Formula  Symmetry  Case  Functional  Computed band gap [eV]
magnesium sulfide  Fm-3m  at the lattice parameters of MgSe  HSE06@PBE  3.52